Calculated properties

Crystal & Symmetry & Functional & Cell volume V (24 atoms) [Å³] \\
\hline
W$_{10}$AgAu & C2/m, #12 & MACE-MPA-0 (machine-learned potential) & 386.6 \\